First-principles data

Formula & Space group & Method & Interband ε2 (3 eV) & Interband ε2 (5 eV) \\
\hline
AgGa$_2$In$_6$ & C2/m & DFT (r2SCAN) & 7.0 & 1.5 \\